formula & space group & case & method & remark & highest optical phonon frequency at Γ [1/cm] \\
\hline
Gd$_3$ScO & #221 & (001) in-plane biaxial strain of -2.4% & DFT-r2SCAN & not the ground state; without LO-TO splitting & 305 \\
Al$_5$N$_4$As & #119 & - & DFT-PBEsol & without LO-TO splitting & 725 \\
europium(II) tetraborate & #31 & - & DFT-r2SCAN & without LO-TO splitting & 1341 \\
YHfN$_2$ & #166 & - & PET-OMAD-S (machine-learned potential) & without LO-TO splitting & 558 \\